Cu2Mg2Cd in I4/mmm by r2SCAN -> softest optical mode frequency at q = 0 (negative if unstable) 50.86 cm^-1
Ir2ScY in P4/mmm by r2SCAN -> spectral extent of optical hyperbolicity 0.00 eV, ⟨ε_2^inter⟩ (800–2500 nm) 48
Hf2MgO5 in Cmcm by r2SCAN -> mean on-site interatomic force constant (IFC) for Mg 147 N/m, mean on-site interatomic force constant (IFC) for Hf 431 N/m, mean on-site interatomic force constant (IFC) for O 226 N/m
PtScLaSi2 in I-4m2 by PET-MAD-S 1.6 (machine-learned potential) -> softest optical mode frequency at q = 0 (negative if unstable) 83.05 cm^-1
GaSc4YN6 in Pmmm by PET-OMAD-S+D3(BJ) (machine-learned potential) -> volume 11.2 Å³/atom
Ba3Sr2Ti5O15 in C2/m, on the r2SCAN structure by LC-ωPBE -> calculated bandgap 8.50 eV [lab value: Ba0.6Sr0.4TiO3 (alloy, Pm-3m): optical gap 3.1 eV (ceramic, UV-vis absorption)]
SnInAgSc in Pmmm by r2SCAN -> Sc 3d contribution to N(E_F) in states per eV per Sc atom 0.62, Ag 4d contribution to N(E_F) in states per eV per Ag atom 0.044, In 5s contribution to N(E_F) in states per eV per In atom 0.055, In 5p contribution to N(E_F) in states per eV per In atom 0.25, Sn 5s contribution to N(E_F) in states per eV per Sn atom 0.029, Sn 5p contribution to N(E_F) in states per eV per Sn atom 0.16
NbNOF6 in I213 by r2SCAN+rVV10 -> formation energy from the elements -2.48 eV/atom
CrTl2RbBr6 in R-3 by r2SCAN + spin-orbit coupling -> MCA constant 0.0083 MJ/m³, anisotropy energy E_ani 0.017 meV per magnetic atom, spin magnetization 0.10 T
In(NH3)(NH2)F2 in P21/c by r2SCAN+rVV10 and r2SCAN -> Fröhlich coupling constant α for electrons 2.47, polaronic binding energy of a conduction electron 122 meV, e⁻ polaron eff. mass 0.72 mₑ, hole–LO-phonon Fröhlich coupling α_h 6.47, effective longitudinal optical phonon frequency 48 meV
PdBaH2Cl8 in P-1 by r2SCAN+rVV10 -> mean Bader effective charge Q_B of Ba 1.66 e, mean Bader effective charge Q_B of Pd 1.04 e, mean Bader effective charge Q_B of H 0.40 e, mean Bader effective charge Q_B of Cl -0.44 e
SnPd6SbTe in I4mm by r2SCAN -> second-order elastic constant C11 155 GPa, second-order elastic constant C12 93.8 GPa, second-order elastic constant C13 91.2 GPa, second-order elastic constant C33 156 GPa, second-order elastic constant C44 37.3 GPa, second-order elastic constant C66 56.0 GPa